First-principles data

formula, space group, functional, result
La-Zr-Zn compound La₃ZrZn₄, #123, r2SCAN meta-GGA, nearest neighbours (Zn–Zn) 2.81 Å; nearest neighbours (Zr–Zn) 2.91 Å; nearest neighbours (La–Zn) 3.22 Å
La-Zn-In compound La₃Zn₄In₄, #71, r2SCAN meta-GGA, nearest neighbours (Zn–Zn) 2.52 Å; nearest neighbours (Zn–In) 2.69 Å; nearest neighbours (La–Zn) 3.30 Å
Ti₃PO₂, #164, r2SCAN meta-GGA, nearest neighbours (Ti–O) 2.16 Å; nearest neighbours (Ti–P) 2.46 Å
PtSc₆Se₃S₂, #12, r2SCAN meta-GGA, nearest neighbours (Sc–S) 2.60 Å; nearest neighbours (Pt–Sc) 2.62 Å; nearest neighbours (Sc–Se) 2.72 Å